DFT results

barium copper oxide (Ba2CuO3) [Immm], Ge_Cu, substituted fraction x = 1/5 by PBEsol+DMFT (remark: doubtful: the run may have ended in a false, metastable or unconverged electronic or spin state) => largest lasting moment of a d shell in the paramagnet 0.014 μB, largest instantaneous moment of a d shell 0.271 μB
Hf2Cu3Ga4 intermetallic [Cmce] by r2SCAN meta-GGA => colour CIELAB (L*) 78, colour CIELAB (a*) 2, colour CIELAB (b*) 6, colour CIELAB (C*) 6